Computed values

crystal & symmetry & case & expt. & method & result \\
\hline
Ni8As & I4/mmm & - & - & r²SCAN & mean Bader basin volume (Ni) 10.5 Å³; mean Bader basin volume (As) 13.6 Å³ \\
BiNiLa$_{3}$ & No. 62 & - & - & r²SCAN+rVV10 & formation energy -0.68 eV/atom \\
Pb$_{3}$GeSn$_{8}$S$_{8}$Te$_{2}$Se$_{2}$ & No. 8 & - & - & r²SCAN & calculated band gap 1.02 eV \\
La2Ni4ZnAs3 & P-4m2 & - & - & r²SCAN & plasma frequency 3.54 eV; rms Fermi velocity 3.81 ×10⁵ m/s; resistivity times mean free path 15.9 ×10⁻¹⁶ Ω m²; lowest plasma frequency 2.79 eV; highest plasma frequency 3.86 eV; resistivity times mean free path along best axis 13.1 ×10⁻¹⁶ Ω m² \\
LiBaF3 & Pm-3m & - & refractive index = 1.64 (at 193 nm) & r²SCAN shifted to the HSE06 gap & refractive index at long wavelengths 1.56; electronic permittivity 2.43; refractive index at 589 nm 1.57; Abbe number 97; onset of direct absorption at 1 per μm 9.60 eV; calculated onset above band gap 0.85 eV \\
CdSc2S4 & Fd-3m & electrons & - & r²SCAN + spin-orbit coupling & Seebeck coefficient at 300 K (doping 1e+18 per cm³) -344 μV/K; Seebeck coefficient at 300 K (doping 1e+19 per cm³) -162 μV/K; Seebeck coefficient at 300 K (doping 1e+20 per cm³) -48 μV/K \\
AlNaB$_{14}$ & No. 74 & - & - & HSE06 & calculated band gap 2.28 eV \\
SnMg$_{2}$GeO$_{6}$ & No. 12 & 1 + 1 superlattice & - & PBEsol & onset of strong absorption (10 per μm) 3.992 eV; reflectance at 589 nm 13.32 %; refractive index at 589 nm 2.149; extinction coefficient at 589 nm 0.000; refractive index at 193 nm 2.343; extinction coefficient at 193 nm 0.506 \\